DFT (r2SCAN) predicts that BaPt2AlSn (P21/m) has a 450 nm reflectance of 43 %, a 550 nm reflectance of 57 %, a 633 nm reflectance of 60 % and a 650 nm reflectance of 61 %.
DFT (r2SCAN) gives cubic CoNiCuSi (F4̄3m) a 450 nm reflectance of 44 %, a 550 nm reflectance of 53 %, a 633 nm reflectance of 60 % and a 650 nm reflectance of 61 %.
DFT (r2SCAN) predicts that tetragonal MgTa₂Ir₃ (P4/mmm) has a 450 nm reflectance of 55 %, a 550 nm reflectance of 51 %, a 633 nm reflectance of 51 % and a 650 nm reflectance of 52 %.
DFT (r2SCAN) predicts that hexagonal TiWNi₆ (P6̄m2) has a 450 nm reflectance of 65 %, a 550 nm reflectance of 66 %, a 633 nm reflectance of 64 % and a 650 nm reflectance of 64 %.
DFT (r2SCAN) predicts that tetragonal Pd₈Au₂As (P4/mmm) has a 450 nm reflectance of 56 %, a 550 nm reflectance of 61 %, a 633 nm reflectance of 60 % and a 650 nm reflectance of 60 %.
r2SCAN+rVV10 gives tetragonal ordered AuIn₀.₅Ga₀.₅Se₂ (I4̄) a 450 nm reflectance of 28 %, a 550 nm reflectance of 30 %, a 633 nm reflectance of 36 % and a 650 nm reflectance of 36 %.
r2SCAN+rVV10 gives trigonal Bi₄InTe₇ (P3̄m1) a 450 nm reflectance of 72 %, a 550 nm reflectance of 64 %, a 633 nm reflectance of 58 % and a 650 nm reflectance of 57 %.
r2SCAN+rVV10 gives Y2GeSe (R-3m) a 450 nm reflectance of 33 %, a 550 nm reflectance of 33 %, a 633 nm reflectance of 38 % and a 650 nm reflectance of 39 %.
DFT (r2SCAN) predicts that Ba5Mg4Zn (P4/mmm) has a 450 nm reflectance of 51 %, a 550 nm reflectance of 55 %, a 633 nm reflectance of 50 % and a 650 nm reflectance of 49 %.
DFT (r2SCAN) gives MgAl (Pmma) a 450 nm reflectance of 87 %, a 550 nm reflectance of 86 %, a 633 nm reflectance of 86 % and a 650 nm reflectance of 85 %.
DFT (r2SCAN) predicts that orthorhombic ordered Ba₀.₅Sr₀.₅Pd (Amm2) has a 450 nm reflectance of 42 %, a 550 nm reflectance of 42 %, a 633 nm reflectance of 40 % and a 650 nm reflectance of 42 %.
DFT (r2SCAN) gives hexagonal EuGaSn (P6₃/mmc) a 450 nm reflectance of 52 %, a 550 nm reflectance of 54 %, a 633 nm reflectance of 55 % and a 650 nm reflectance of 56 %.
DFT (r2SCAN) predicts that tetragonal Sc₄ZnIn₃ (P4/mmm) has a 450 nm reflectance of 52 %, a 550 nm reflectance of 51 %, a 633 nm reflectance of 54 % and a 650 nm reflectance of 54 %.
r2SCAN+U gives hexagonal TiO (P6̄m2) a 450 nm reflectance of 54 %, a 550 nm reflectance of 56 %, a 633 nm reflectance of 51 % and a 650 nm reflectance of 50 %.
DFT (r2SCAN) predicts that orthorhombic MgRuGa (Amm2) has a 450 nm reflectance of 36 %, a 550 nm reflectance of 49 %, a 633 nm reflectance of 52 % and a 650 nm reflectance of 52 %.
DFT (r2SCAN) predicts that monoclinic La₃Ni₃In₈ (C2/m) has a 450 nm reflectance of 54 %, a 550 nm reflectance of 55 %, a 633 nm reflectance of 57 % and a 650 nm reflectance of 58 %.
DFT (r2SCAN) gives orthorhombic NiCu₃Ga (Cmcm) a 450 nm reflectance of 58 %, a 550 nm reflectance of 61 %, a 633 nm reflectance of 63 % and a 650 nm reflectance of 64 %.
DFT (r2SCAN) predicts that monoclinic YZrNbN₃ (P2₁/m) has a 450 nm reflectance of 32 %, a 550 nm reflectance of 32 %, a 633 nm reflectance of 34 % and a 650 nm reflectance of 35 %.
DFT (r2SCAN) gives monoclinic La₄PdN (C2/c) a 450 nm reflectance of 42 %, a 550 nm reflectance of 54 %, a 633 nm reflectance of 57 % and a 650 nm reflectance of 57 %.
DFT (r2SCAN) gives monoclinic Sc₄CPS₂ (P2/m) a 450 nm reflectance of 36 %, a 550 nm reflectance of 36 %, a 633 nm reflectance of 34 % and a 650 nm reflectance of 33 %.
DFT (r2SCAN) gives tetragonal Ta₅SnB₂ (I4/mcm) a 450 nm reflectance of 46 %, a 550 nm reflectance of 50 %, a 633 nm reflectance of 54 % and a 650 nm reflectance of 55 %.
DFT (r2SCAN) predicts that AuCu3-type LuGa₃ has a 450 nm reflectance of 73 %, a 550 nm reflectance of 70 %, a 633 nm reflectance of 69 % and a 650 nm reflectance of 69 %.
DFT (r2SCAN) predicts that tetragonal CeTcMnSi₂ (I4̄m2) has a 450 nm reflectance of 46 %, a 550 nm reflectance of 52 %, a 633 nm reflectance of 54 % and a 650 nm reflectance of 55 %.
DFT (r2SCAN) gives LaAg2GaGe (P4/nmm) a 450 nm reflectance of 47 %, a 550 nm reflectance of 50 %, a 633 nm reflectance of 50 % and a 650 nm reflectance of 51 %.